Calculated properties

lithium calcium chromium fluoride (LiCaCrF6) (P-31c, trigonal); r2SCAN+U; constant-volume heat capacity (Cv, 50 K): 27.0 J/(mol K); constant-volume heat capacity (Cv, 100 K): 79.2 J/(mol K); constant-volume heat capacity (Cv, 200 K): 152.1 J/(mol K); constant-volume heat capacity (Cv, 298 K): 184.5 J/(mol K); constant-volume heat capacity (Cv, 600 K): 213.3 J/(mol K); constant-volume heat capacity (Cv, 1000 K): 220.5 J/(mol K)
BaZn3(BO3)2F2 (P-3, trigonal); r2SCAN; constant-volume heat capacity (Cv, 50 K): 52 J/(mol K); constant-volume heat capacity (Cv, 100 K): 125 J/(mol K); constant-volume heat capacity (Cv, 200 K): 206 J/(mol K); constant-volume heat capacity (Cv, 298 K): 249 J/(mol K); constant-volume heat capacity (Cv, 600 K): 309 J/(mol K); constant-volume heat capacity (Cv, 1000 K): 332 J/(mol K)
nickel vanadium oxide (Ni2V2O7) (P21/c, monoclinic); r2SCAN+U; constant-volume heat capacity (Cv, 50 K): 22 J/(mol K); constant-volume heat capacity (Cv, 100 K): 77 J/(mol K); constant-volume heat capacity (Cv, 200 K): 157 J/(mol K); constant-volume heat capacity (Cv, 298 K): 199 J/(mol K); constant-volume heat capacity (Cv, 600 K): 249 J/(mol K); constant-volume heat capacity (Cv, 1000 K): 264 J/(mol K)
Ba3Ge2N2 (P21/m); r2SCAN+rVV10; constant-volume heat capacity (Cv, 50 K): 63.7 J/(mol K); constant-volume heat capacity (Cv, 100 K): 111.3 J/(mol K); constant-volume heat capacity (Cv, 200 K): 146.3 J/(mol K); constant-volume heat capacity (Cv, 298 K): 158.9 J/(mol K); constant-volume heat capacity (Cv, 600 K): 170.1 J/(mol K); constant-volume heat capacity (Cv, 1000 K): 172.9 J/(mol K)
sodium cadmium phosphide (Na4CdP2) (R-3m, rhombohedral); r2SCAN+rVV10; constant-volume heat capacity (Cv, 50 K): 56.7 J/(mol K); constant-volume heat capacity (Cv, 100 K): 114.1 J/(mol K); constant-volume heat capacity (Cv, 200 K): 153.3 J/(mol K); constant-volume heat capacity (Cv, 298 K): 164.5 J/(mol K); constant-volume heat capacity (Cv, 600 K): 172.2 J/(mol K); constant-volume heat capacity (Cv, 1000 K): 173.6 J/(mol K)
Ga2SeS2 (I41md, tetragonal); r2SCAN+rVV10; constant-volume heat capacity (Cv, 50 K): 34.5 J/(mol K); constant-volume heat capacity (Cv, 100 K): 65.5 J/(mol K); constant-volume heat capacity (Cv, 200 K): 100.5 J/(mol K); constant-volume heat capacity (Cv, 298 K): 112.5 J/(mol K); constant-volume heat capacity (Cv, 600 K): 121.5 J/(mol K); constant-volume heat capacity (Cv, 1000 K): 123.5 J/(mol K)
manganese scandium indium fluoride (MnScInF6) (P312, trigonal); r2SCAN+U; constant-volume heat capacity (Cv, 50 K): 64.8 J/(mol K); constant-volume heat capacity (Cv, 100 K): 115.2 J/(mol K); constant-volume heat capacity (Cv, 200 K): 173.7 J/(mol K); constant-volume heat capacity (Cv, 298 K): 197.1 J/(mol K); constant-volume heat capacity (Cv, 600 K): 216.9 J/(mol K); constant-volume heat capacity (Cv, 1000 K): 221.4 J/(mol K)
RhGeTe3 (R-3, rhombohedral); r2SCAN+rVV10; constant-volume heat capacity (Cv, 50 K): 46.0 J/(mol K); constant-volume heat capacity (Cv, 100 K): 87.5 J/(mol K); constant-volume heat capacity (Cv, 200 K): 112.5 J/(mol K); constant-volume heat capacity (Cv, 298 K): 119.0 J/(mol K); constant-volume heat capacity (Cv, 600 K): 123.5 J/(mol K); constant-volume heat capacity (Cv, 1000 K): 124.0 J/(mol K)
Hf2N2S (P63/mmc, hexagonal); r2SCAN; constant-volume heat capacity (Cv, 50 K): 17.5 J/(mol K); constant-volume heat capacity (Cv, 100 K): 45.5 J/(mol K); constant-volume heat capacity (Cv, 200 K): 79.0 J/(mol K); constant-volume heat capacity (Cv, 298 K): 97.0 J/(mol K); constant-volume heat capacity (Cv, 600 K): 116.0 J/(mol K); constant-volume heat capacity (Cv, 1000 K): 121.5 J/(mol K)
K2GeF6 (P-3m1, trigonal); r2SCAN; constant-volume heat capacity (Cv, 50 K): 52.2 J/(mol K); constant-volume heat capacity (Cv, 100 K): 104.4 J/(mol K); constant-volume heat capacity (Cv, 200 K): 161.1 J/(mol K); constant-volume heat capacity (Cv, 298 K): 188.1 J/(mol K); constant-volume heat capacity (Cv, 600 K): 214.2 J/(mol K); constant-volume heat capacity (Cv, 1000 K): 220.5 J/(mol K)
Y-Pd-Ga compound YPdGa2 (Cmcm, orthorhombic); r2SCAN; constant-volume heat capacity (Cv, 50 K): 34.8 J/(mol K); constant-volume heat capacity (Cv, 100 K): 71.2 J/(mol K); constant-volume heat capacity (Cv, 200 K): 91.2 J/(mol K); constant-volume heat capacity (Cv, 298 K): 95.6 J/(mol K); constant-volume heat capacity (Cv, 600 K): 98.8 J/(mol K); constant-volume heat capacity (Cv, 1000 K): 99.6 J/(mol K)
MgS2O6F2 (P-3, trigonal); r2SCAN+rVV10; constant-volume heat capacity (Cv, 50 K): 37 J/(mol K); constant-volume heat capacity (Cv, 100 K): 81 J/(mol K); constant-volume heat capacity (Cv, 200 K): 139 J/(mol K); constant-volume heat capacity (Cv, 298 K): 176 J/(mol K); constant-volume heat capacity (Cv, 600 K): 232 J/(mol K); constant-volume heat capacity (Cv, 1000 K): 256 J/(mol K)
Ba3P6O6N8 (P-3, trigonal); r2SCAN; constant-volume heat capacity (Cv, 50 K): 60 J/(mol K); constant-volume heat capacity (Cv, 100 K): 140 J/(mol K); constant-volume heat capacity (Cv, 200 K): 269 J/(mol K); constant-volume heat capacity (Cv, 298 K): 354 J/(mol K); constant-volume heat capacity (Cv, 600 K): 485 J/(mol K); constant-volume heat capacity (Cv, 1000 K): 538 J/(mol K)
barium hafnium vanadium oxide (Ba3Hf2VO9) (C2/m, monoclinic); r2SCAN+U; constant-volume heat capacity (Cv, 50 K): 61 J/(mol K); constant-volume heat capacity (Cv, 100 K): 152 J/(mol K); constant-volume heat capacity (Cv, 200 K): 260 J/(mol K); constant-volume heat capacity (Cv, 298 K): 309 J/(mol K); constant-volume heat capacity (Cv, 600 K): 354 J/(mol K); constant-volume heat capacity (Cv, 1000 K): 366 J/(mol K)
orthorhombic TiNiSi (Pnma, orthorhombic); r2SCAN; constant-volume heat capacity (Cv, 50 K): 6.6 J/(mol K); constant-volume heat capacity (Cv, 100 K): 27.9 J/(mol K); constant-volume heat capacity (Cv, 200 K): 54.3 J/(mol K); constant-volume heat capacity (Cv, 298 K): 64.2 J/(mol K); constant-volume heat capacity (Cv, 600 K): 72.0 J/(mol K); constant-volume heat capacity (Cv, 1000 K): 73.8 J/(mol K)
cobalt gallium aluminum oxide (CoGaAlO4) (P41, tetragonal); r2SCAN+U; constant-volume heat capacity (Cv, 50 K): 8.4 J/(mol K); constant-volume heat capacity (Cv, 100 K): 37.1 J/(mol K); constant-volume heat capacity (Cv, 200 K): 91.7 J/(mol K); constant-volume heat capacity (Cv, 298 K): 124.6 J/(mol K); constant-volume heat capacity (Cv, 600 K): 158.9 J/(mol K); constant-volume heat capacity (Cv, 1000 K): 168.7 J/(mol K)